First-principles data

Compound	Space group	Functional	Wulff-averaged surface energy [J/m^2]	Flatness of the equilibrium crystal shape	Elongation of the Wulff polyhedron	Equilibrium crystal shape (ECS) sphericity Ψ	Formation energy ΔEf for a 5 nm crystallite [eV atom⁻¹]
La5Ge4	Pnma	r²SCAN	0.94	1.06	1	0.96	-0.742